DFT results

HSE gives Mn on Ga's site next to interstitial Ga in wurtzite GaN [P63mc] (remark: Mn_Ga–Ga_i(+2) has rearranged away from the named sites) an E$_b$ for Mn$_\text{Ga}$[-] + Ga$_\text{i}$[3+] -> (Mn$_\text{Ga}$-Ga$_\text{i}$)[2+] (positive = bound) of 3.66 eV. r²SCAN predicts that the Ta–P complex (Ta$_\text{W}$–P$_\text{Se}$) in 2H-WSe$_2$ has an E$_b$ for P$_\text{Se}$[0] + Ta$_\text{W}$[-] -> (P$_\text{Se}$-Ta$_\text{W}$)[-] (positive = bound) of -0.19 eV and an E$_b$ for P$_\text{Se}$[-] + Ta$_\text{W}$[-] -> (P$_\text{Se}$-Ta$_\text{W}$)[2-] (positive = bound) of -0.63 eV. PBE0 predicts that the Y–N complex (Y$_\text{La}$–N$_\text{O}$) in hexagonal La$_2$O$_3$ [P$\bar{3}$m1] (remark: the host may rearrange around N_O–Y_La(+5); N_O–Y_La(+5) may not be converged; the host may rearrange around N_O(+5); N_O(+5) may not be converged) has an E$_b$ for N$_\text{O}$[5+] + Y$_\text{La}$[0] -> (N$_\text{O}$-Y$_\text{La}$)[5+] (positive = bound) of 0.66 eV. HSE predicts that the P–C complex (P$_\text{Ge}$–C$_\text{Si}$) in zinc-blende SiGe (an ordered alloy) (remark: C_Si–P_Ge(+1) can rearrange into a lower defect; C_Si(0) can rearrange into a lower defect) has an E$_b$ for Fermi energy at the valence band edge (positive = bound) of -0.49 eV and an E$_b$ for Fermi energy at mid-gap (positive = bound) of -0.49 eV. r²SCAN predicts that the N–Hf complex (N$_\text{O}$–Hf$_\text{Y}$) in cubic Y$_2$O$_3$ [Ia$\bar{3}$] (remark: Hf_Y–N_O(+5) may not be converged) has an E$_b$ for Hf$_\text{Y}$[+] + N$_\text{O}$[4+] -> (Hf$_\text{Y}$-N$_\text{O}$)[5+] (positive = bound) of -0.91 eV. r²SCAN predicts that the Zn–Si complex (Zn$_\text{Ga}$–Si$_\text{Ga}$) in cubic GaAs has an E$_b$ for Si$_\text{Ga}$[+] + Zn$_\text{Ga}$[-] -> (Si$_\text{Ga}$-Zn$_\text{Ga}$)[0] (positive = bound) of 0.30 eV. r²SCAN predicts that the F–Ti complex (F$_\text{i}$–Ti$_\text{Hf}$) in monoclinic HfO$_2$ (remark: the host may rearrange around Ti_Hf–F_i(0); Ti_Hf–F_i can rearrange into a lower defect; the host may rearrange around F_i(0); F_i can rearrange into a lower defect) has an E$_b$ for Ti$_\text{Hf}$[0] + F$_\text{i}$[0] -> (Ti$_\text{Hf}$-F$_\text{i}$)[0] (positive = bound) of 0.23 eV. PBE0 gives the vacancy–Be complex (V$_\text{Ga}$–Be$_\text{Ga}$) in monoclinic Ga$_2$O$_3$ (remark: Be_Ga–v_Ga can rearrange into a lower defect; the host may rearrange around v_Ga(-2); v_Ga can rearrange into a lower defect) an E$_b$ for Be$_\text{Ga}$[-] + V$_\text{Ga}$[2-] -> (Be$_\text{Ga}$-V$_\text{Ga}$)[3-] (positive = bound) of -0.44 eV. r²SCAN gives the Sr–Sc complex (Sr$_\text{Hf}$–Sc$_\text{Hf}$) in HfZrO$_4$ (hafnium zirconium oxide) [Pc] (an ordered alloy) (remark: the host may rearrange around Sc_Hf–Sr_Hf(+1); the host may rearrange around Sr_Hf(+1)) an E$_b$ for Sc$_\text{Hf}$[0] + Sr$_\text{Hf}$[+] -> (Sc$_\text{Hf}$-Sr$_\text{Hf}$)[+] (positive = bound) of 0.67 eV. HSE gives the Y–F complex (Y$_\text{Zr}$–F$_\text{O}$) in monoclinic ZrO$_2$ an E$_b$ for Fermi energy at mid-gap (positive = bound) of 0.44 eV, an E$_b$ for Fermi energy at the conduction band edge (positive = bound) of 0.33 eV and an E$_b$ for neutral pair from neutral constituents (positive = bound) of 5.03 eV. HSE predicts that the N–N complex (N$_\text{O}$–N$_\text{O}$) in wurtzite ZnO [P6$_3$mc] has an E$_b$ for Fermi energy at mid-gap (positive = bound) of 1.88 eV, an E$_b$ for Fermi energy at the conduction band edge (positive = bound) of -0.47 eV and an E$_b$ for neutral pair from neutral constituents (positive = bound) of 0.16 eV. HSE predicts that the S–C complex (S$_\text{P}$–C$_\text{P}$) in zinc-blende InP has an E$_b$ for C$_\text{P}$[-] + S$_\text{P}$[+] -> (C$_\text{P}$-S$_\text{P}$)[0] (positive = bound) of 0.31 eV. HSE predicts that the W–C complex (W$_\text{Mo}$–C$_\text{S}$) in 2H-MoS$_2$ has an E$_b$ for Fermi energy at the valence band edge (positive = bound) of 0.01 eV, an E$_b$ for Fermi energy at mid-gap (positive = bound) of 0.00 eV, an E$_b$ for Fermi energy at the conduction band edge (positive = bound) of -0.02 eV and an E$_b$ for neutral pair from neutral constituents (positive = bound) of 0.01 eV. r²SCAN gives As on Si's site next to interstitial H in 4H-SiC [P63mc] an E$_b$ for As$_\text{Si}$[+] + H$_\text{i}$[+] -> (As$_\text{Si}$-H$_\text{i}$)[2+] (positive = bound) of -0.35 eV and an E$_b$ for As$_\text{Si}$[+] + H$_\text{i}$[-] -> (As$_\text{Si}$-H$_\text{i}$)[0] (positive = bound) of 0.42 eV. r²SCAN predicts that the Te–Te complex (Te$_\text{Si}$–Te$_\text{Si}$) in diamond cubic Si [Fd$\bar{3}$m] has an E$_b$ for Te$_\text{Si}$[+] + Te$_\text{Si}$[+] -> (Te$_\text{Si}$-Te$_\text{Si}$)[2+] (positive = bound) of 0.82 eV, an E$_b$ for Te$_\text{Si}$[0] + Te$_\text{Si}$[+] -> (Te$_\text{Si}$-Te$_\text{Si}$)[+] (positive = bound) of 1.01 eV and an E$_b$ for Te$_\text{Si}$[0] + Te$_\text{Si}$[0] -> (Te$_\text{Si}$-Te$_\text{Si}$)[0] (positive = bound) of 0.97 eV. HSE predicts that the Y–N complex (Y$_\text{Ti}$–N$_\text{O}$) in anatase (TiO$_2$) (remark: N_O–Y_Ti(+6) may not be converged; the host may rearrange around N_O–Y_Ti(+6); the host may rearrange around N_O(+7); N_O(+7) may not be converged) has an E$_b$ for N$_\text{O}$[7+] + Y$_\text{Ti}$[-] -> (N$_\text{O}$-Y$_\text{Ti}$)[6+] (positive = bound) of -0.09 eV. HSE gives the Li–Ga complex (Li$_\text{Mg}$–Ga$_\text{Mg}$) in rock-salt MgO an E$_b$ for Ga$_\text{Mg}$[+] + Li$_\text{Mg}$[0] -> (Ga$_\text{Mg}$-Li$_\text{Mg}$)[+] (positive = bound) of 0.13 eV, an E$_b$ for Ga$_\text{Mg}$[+] + Li$_\text{Mg}$[-] -> (Ga$_\text{Mg}$-Li$_\text{Mg}$)[0] (positive = bound) of 0.46 eV and an E$_b$ for Ga$_\text{Mg}$[-] + Li$_\text{Mg}$[-] -> (Ga$_\text{Mg}$-Li$_\text{Mg}$)[2-] (positive = bound) of -0.37 eV. HSE predicts that B on Si's site next to O on N's site in β-Si3N4 [P63/m] (remark: the host may rearrange around O_N(0)) has an E$_b$ for neutral pair from neutral constituents (positive = bound) of 5.25 eV. r²SCAN predicts that the N–Ga complex (N$_\text{O}$–Ga$_\text{In}$) in bixbyite In$_2$O$_3$ [Ia$\bar{3}$] (remark: the host may rearrange around Ga_In–N_O(+4)) has an E$_b$ for Ga$_\text{In}$[0] + N$_\text{O}$[4+] -> (Ga$_\text{In}$-N$_\text{O}$)[4+] (positive = bound) of 0.43 eV. HSE gives the Al–Al complex (Al$_\text{Zn}$–Al$_\text{Zn}$) in sphalerite ZnSe an E$_b$ for Al$_\text{Zn}$[+] + Al$_\text{Zn}$[+] -> (Al$_\text{Zn}$-Al$_\text{Zn}$)[2+] (positive = bound) of -0.41 eV. r²SCAN predicts that the Te–Be complex (Te$_\text{Sb}$–Be$_\text{Ga}$) in zinc-blende GaSb [F$\bar{4}$3m] has an E$_b$ for Be$_\text{Ga}$[-] + Te$_\text{Sb}$[+] -> (Be$_\text{Ga}$-Te$_\text{Sb}$)[0] (positive = bound) of 0.34 eV. HSE gives O on P's site next to O on P's site in zinc-blende GaP [F-43m] an E$_b$ for O$_\text{P}$[+] + O$_\text{P}$[+] -> (O$_\text{P}$-O$_\text{P}$)[2+] (positive = bound) of 0.00 eV and an E$_b$ for O$_\text{P}$[-] + O$_\text{P}$[-] -> (O$_\text{P}$-O$_\text{P}$)[2-] (positive = bound) of 0.26 eV. HSE predicts that the Si–C complex (Si$_\text{B}$–C$_\text{As}$) in cubic BAs [F$\bar{4}$3m] has an E$_b$ for C$_\text{As}$[-] + Si$_\text{B}$[+] -> (C$_\text{As}$-Si$_\text{B}$)[0] (positive = bound) of 1.61 eV. r²SCAN gives the C–B complex (C$_\text{N}$–B$_\text{Al}$) in wurtzite AlN an E$_b$ for B$_\text{Al}$[+] + C$_\text{N}$[+] -> (B$_\text{Al}$-C$_\text{N}$)[2+] (positive = bound) of 1.47 eV, an E$_b$ for B$_\text{Al}$[0] + C$_\text{N}$[0] -> (B$_\text{Al}$-C$_\text{N}$)[0] (positive = bound) of 0.79 eV and an E$_b$ for B$_\text{Al}$[0] + C$_\text{N}$[-] -> (B$_\text{Al}$-C$_\text{N}$)[-] (positive = bound) of 0.50 eV.